Calculated properties

CsCl-type AgMg by LAK => conventional cell volume 38.21 Å³, number of formula units Z 1, volume per atom 19.10 Å³
In3Te2S (space group I4/mmm) by MACE-MPA-0 (machine-learned potential) => cell volume V (Z = 2) 348.4 Å³